Computed values

compound & symmetry & case & method & remark & result \\
\hline
La$_{2}$Pd$_{5}$Au$_{12}$ & R-3m, No. 166 & - & DFT-r2SCAN & - & interband ε2 (0.5 eV) 59; interband ε2 (0.75 eV) 36; interband ε2 (1 eV) 29; interband ε2 (1.25 eV) 25; interband ε2 (1.5 eV) 25; interband ε2 (2 eV) 19 \\
SmSI-type HfNCl & - & holes & r²SCAN + spin-orbit coupling & - & Seebeck coefficient at 900 K (doping 1e+18 per cm³) 668 μV/K; Seebeck coefficient at 900 K (doping 1e+19 per cm³) 471 μV/K; Seebeck coefficient at 900 K (doping 1e+20 per cm³) 278 μV/K; Seebeck coefficient at 900 K (doping 1e+21 per cm³) 125 μV/K \\
Ni$_{2}$MnSbO$_{6}$ & P1, No. 1 & - & r²SCAN+U & - & gap slope with pressure -2.6 meV/GPa; calculated gap slope with log volume 0.49 eV; calculated least direct gap slope with log volume -0.10 eV; log moment slope with log volume 0.21; hydrostatic bulk modulus 186 GPa \\
NaZnZr2F11 & C2/m & electrons & r²SCAN + spin-orbit coupling & The electrons are so heavy that they may hop rather than move in bands, which the calculation assumes & Seebeck coefficient at 300 K (doping 1e+18 per cm³) -785 μV/K; Seebeck coefficient at 300 K (doping 1e+19 per cm³) -586 μV/K; Seebeck coefficient at 300 K (doping 1e+20 per cm³) -387 μV/K; Seebeck coefficient at 300 K (doping 1e+21 per cm³) -183 μV/K \\
UTaB$_{4}$ & P6/mmm, No. 191 & - & DFT-r2SCAN & - & permittivity at 633 nm (ε2) 27 \\
MgAgZn$_{2}$Te$_{4}$ & Ama2, No. 40 & - & PET-OMat-S (machine-learned potential) & without LO-TO splitting & top optical phonon 240 cm⁻¹ \\
Ag$_{4}$HfF$_{10}$ & I4/m, No. 87 & - & DFT-r2SCAN & - & plasma frequency 0.49 eV; rms Fermi velocity 0.56 ×10⁵ m/s; resistivity times mean free path 127 ×10⁻¹⁶ Ω m²; lowest plasma frequency 0.30 eV; highest plasma frequency 0.74 eV; resistivity times mean free path along best axis 61.3 ×10⁻¹⁶ Ω m² \\
Pd$_{4}$SnSb & C2/m, No. 12 & - & DFT-r2SCAN & - & calculated band gap 0.0 eV \\
MnHf$_{3}$Se$_{8}$ & R-3m, No. 166 & - & r²SCAN+rVV10 & - & quadrupole coupling size (Hf) 423 MHz; highest NQR line (Hf) 85.8 MHz \\
KAlCr2O8 & P-3m1 & - & DFT-r2SCAN & - & electrons per atom (filled shells, O 2p) 4.8; band centre from the valence band top (filled shells, O 2p) -2.48 eV \\
HfSnSSe3 & Pm & sheet, 2 layers & r²SCAN+D3(BJ) & - & surface ionization energy 6.2 eV \\
Ta2VFeCo2 & C2/m & - & MACE-MPA-0 (machine-learned potential) & - & lowest optical phonon at the zone centre (negative if imaginary) 88.45 cm⁻¹ \\